Ba5La3Se8 [R-3m]; r2SCAN+rVV10; states at the Fermi level per eV per atom of its element (Ba 5d): 0.50; states at the Fermi level per eV per atom of its element (La 5d): 0.89; states at the Fermi level per eV per atom of its element (La 4f): 0.15; states at the Fermi level per eV per atom of its element (Se 4p): 0.045
monoclinic Fe3Mn7 [#4]; DFT (r2SCAN); states at the Fermi level per eV per atom of its element (Mn 3d): 0.54; states at the Fermi level per eV per atom of its element (Fe 3d): 0.65
YV6Sn2Ge4 [P6/mmm]; DFT (r2SCAN); states at the Fermi level per eV per atom of its element (Y 4d): 0.16; states at the Fermi level per eV per atom of its element (V 3d): 0.42; states at the Fermi level per eV per atom of its element (Sn 5s): 0.020; states at the Fermi level per eV per atom of its element (Sn 5p): 0.039; states at the Fermi level per eV per atom of its element (Ge 4s): 0.008; states at the Fermi level per eV per atom of its element (Ge 4p): 0.12
tetragonal Ir2EuGe2 [#139]; DFT (r2SCAN); states at the Fermi level per eV per atom of its element (Eu 5d): 0.32; states at the Fermi level per eV per atom of its element (Eu 4f): 0.98; states at the Fermi level per eV per atom of its element (Ir 5d): 0.26; states at the Fermi level per eV per atom of its element (Ge 4s): 0.027; states at the Fermi level per eV per atom of its element (Ge 4p): 0.15
rhombohedral CuAsS [#166]; r2SCAN+rVV10; states at the Fermi level per eV per atom of its element (Cu 3d): 0.67; states at the Fermi level per eV per atom of its element (As 4s): 0.043; states at the Fermi level per eV per atom of its element (As 4p): 0.19; states at the Fermi level per eV per atom of its element (S 3p): 1.01
orthorhombic RuMn3Nb4 [#47]; DFT (r2SCAN); states at the Fermi level per eV per atom of its element (Nb 4d): 0.31; states at the Fermi level per eV per atom of its element (Mn 3d): 0.34; states at the Fermi level per eV per atom of its element (Ru 4d): 0.28
La2Pd6Si3 [P-62m]; DFT (r2SCAN); states at the Fermi level per eV per atom of its element (La 5d): 0.62; states at the Fermi level per eV per atom of its element (La 4f): 0.086; states at the Fermi level per eV per atom of its element (Pd 4d): 0.34; states at the Fermi level per eV per atom of its element (Si 3p): 0.77
Ba3LaIn4 [P4/mmm]; DFT (r2SCAN); states at the Fermi level per eV per atom of its element (Ba 5d): 0.33; states at the Fermi level per eV per atom of its element (La 5d): 0.61; states at the Fermi level per eV per atom of its element (La 4f): 0.064; states at the Fermi level per eV per atom of its element (In 5s): 0.029; states at the Fermi level per eV per atom of its element (In 5p): 0.40
hexagonal PtCaP [#187]; DFT (r2SCAN); states at the Fermi level per eV per atom of its element (Ca 3d): 0.20; states at the Fermi level per eV per atom of its element (Pt 5d): 0.37; states at the Fermi level per eV per atom of its element (P 3p): 0.50
Mn2Ir9Zn [P4/mmm]; DFT (r2SCAN); states at the Fermi level per eV per atom of its element (Mn 3d): 0.72; states at the Fermi level per eV per atom of its element (Ir 5d): 1.08; states at the Fermi level per eV per atom of its element (Zn 3d): 0.035
monoclinic GaAu4Ag2 [#12]; DFT (r2SCAN); states at the Fermi level per eV per atom of its element (Ag 4d): 0.042; states at the Fermi level per eV per atom of its element (Au 5d): 0.079; states at the Fermi level per eV per atom of its element (Ga 4s): 0.092; states at the Fermi level per eV per atom of its element (Ga 4p): 0.41
tetragonal Ir5Zr4Ca [#123]; DFT (r2SCAN); states at the Fermi level per eV per atom of its element (Ca 3d): 0.18; states at the Fermi level per eV per atom of its element (Zr 4d): 0.53; states at the Fermi level per eV per atom of its element (Ir 5d): 0.64
tetragonal AgPd12Hf3 [#123]; DFT (r2SCAN); states at the Fermi level per eV per atom of its element (Hf 5d): 0.23; states at the Fermi level per eV per atom of its element (Pd 4d): 0.20; states at the Fermi level per eV per atom of its element (Ag 4d): 0.11
orthorhombic Sn2In6Pd [#38]; DFT (r2SCAN); states at the Fermi level per eV per atom of its element (Pd 4d): 0.18; states at the Fermi level per eV per atom of its element (In 5s): 0.14; states at the Fermi level per eV per atom of its element (In 5p): 0.29; states at the Fermi level per eV per atom of its element (Sn 5s): 0.077; states at the Fermi level per eV per atom of its element (Sn 5p): 0.42
hexagonal InLa3 [#194]; DFT (r2SCAN); states at the Fermi level per eV per atom of its element (La 5d): 1.13; states at the Fermi level per eV per atom of its element (La 4f): 0.13; states at the Fermi level per eV per atom of its element (In 5s): 0.029; states at the Fermi level per eV per atom of its element (In 5p): 0.27
rhombohedral ZnPd2RhSc4 [#166]; DFT (r2SCAN); states at the Fermi level per eV per atom of its element (Sc 3d): 0.57; states at the Fermi level per eV per atom of its element (Rh 4d): 0.25; states at the Fermi level per eV per atom of its element (Pd 4d): 0.23; states at the Fermi level per eV per atom of its element (Zn 3d): 0.009
hexagonal Zr5Sb3P [#193]; DFT (r2SCAN); states at the Fermi level per eV per atom of its element (Zr 4d): 0.94; states at the Fermi level per eV per atom of its element (Sb 5s): 0.025; states at the Fermi level per eV per atom of its element (Sb 5p): 0.15; states at the Fermi level per eV per atom of its element (P 3p): 0.24
rhombohedral Y3CF3 [#148]; DFT (r2SCAN); states at the Fermi level per eV per atom of its element (Y 4d): 0.97; states at the Fermi level per eV per atom of its element (C 2p): 0.048; states at the Fermi level per eV per atom of its element (F 2p): 0.045
monoclinic Ag5Pt2 [#12]; DFT (r2SCAN); states at the Fermi level per eV per atom of its element (Pt 5d): 0.35; states at the Fermi level per eV per atom of its element (Ag 4d): 0.045
tetragonal Zn4AuCa2Ge3 [#115]; DFT (r2SCAN); states at the Fermi level per eV per atom of its element (Ca 3d): 0.24; states at the Fermi level per eV per atom of its element (Au 5d): 0.064; states at the Fermi level per eV per atom of its element (Zn 3d): 0.011; states at the Fermi level per eV per atom of its element (Ge 4s): 0.019; states at the Fermi level per eV per atom of its element (Ge 4p): 0.32
orthorhombic Sn2InBa [#62]; DFT (r2SCAN); states at the Fermi level per eV per atom of its element (Ba 5d): 0.31; states at the Fermi level per eV per atom of its element (In 5s): 0.15; states at the Fermi level per eV per atom of its element (In 5p): 0.21; states at the Fermi level per eV per atom of its element (Sn 5s): 0.069; states at the Fermi level per eV per atom of its element (Sn 5p): 0.26
hexagonal SnZnY [#194]; DFT (r2SCAN); states at the Fermi level per eV per atom of its element (Y 4d): 0.29; states at the Fermi level per eV per atom of its element (Zn 3d): 0.005; states at the Fermi level per eV per atom of its element (Sn 5s): 0.006; states at the Fermi level per eV per atom of its element (Sn 5p): 0.087
triclinic IrRh7Ni4 [#2]; DFT (r2SCAN); states at the Fermi level per eV per atom of its element (Ni 3d): 1.14; states at the Fermi level per eV per atom of its element (Rh 4d): 1.16; states at the Fermi level per eV per atom of its element (Ir 5d): 1.12
Ag6Au2Al [C2/m]; DFT (r2SCAN); states at the Fermi level per eV per atom of its element (Ag 4d): 0.038; states at the Fermi level per eV per atom of its element (Au 5d): 0.083; states at the Fermi level per eV per atom of its element (Al 3p): 0.38
cubic AuNi4Tm [#216]; DFT (r2SCAN); states at the Fermi level per eV per atom of its element (Tm 5d): 0.47; states at the Fermi level per eV per atom of its element (Ni 3d): 1.00; states at the Fermi level per eV per atom of its element (Au 5d): 0.089
orthorhombic In2Au4Y3 [#38]; DFT (r2SCAN); states at the Fermi level per eV per atom of its element (Y 4d): 0.87; states at the Fermi level per eV per atom of its element (Au 5d): 0.070; states at the Fermi level per eV per atom of its element (In 5s): 0.042; states at the Fermi level per eV per atom of its element (In 5p): 0.62
tetragonal Ga2AuNiBa [#129]; DFT (r2SCAN); states at the Fermi level per eV per atom of its element (Ba 5d): 0.41; states at the Fermi level per eV per atom of its element (Ni 3d): 0.57; states at the Fermi level per eV per atom of its element (Au 5d): 0.12; states at the Fermi level per eV per atom of its element (Ga 4s): 0.063; states at the Fermi level per eV per atom of its element (Ga 4p): 0.58
CaLaPdPt [F-43m]; DFT (r2SCAN); states at the Fermi level per eV per atom of its element (Ca 3d): 0.25; states at the Fermi level per eV per atom of its element (La 5d): 0.91; states at the Fermi level per eV per atom of its element (La 4f): 0.060; states at the Fermi level per eV per atom of its element (Pd 4d): 0.13; states at the Fermi level per eV per atom of its element (Pt 5d): 0.18
EuZn2Ge2 [P4/nmm]; DFT (r2SCAN); states at the Fermi level per eV per atom of its element (Eu 5d): 0.16; states at the Fermi level per eV per atom of its element (Eu 4f): 0.49; states at the Fermi level per eV per atom of its element (Zn 3d): 0.011; states at the Fermi level per eV per atom of its element (Ge 4s): 0.039; states at the Fermi level per eV per atom of its element (Ge 4p): 0.30
Ce5YN6 [C2/m]; DFT (r2SCAN); states at the Fermi level per eV per atom of its element (Ce 5d): 0.30; states at the Fermi level per eV per atom of its element (Ce 4f): 1.69; states at the Fermi level per eV per atom of its element (Y 4d): 0.24; states at the Fermi level per eV per atom of its element (N 2p): 0.031
monoclinic IrMgP [#14]; DFT (r2SCAN); states at the Fermi level per eV per atom of its element (Ir 5d): 0.15; states at the Fermi level per eV per atom of its element (P 3p): 0.089
orthorhombic Pt7Ni5 [#65]; DFT (r2SCAN); states at the Fermi level per eV per atom of its element (Ni 3d): 1.17; states at the Fermi level per eV per atom of its element (Pt 5d): 0.71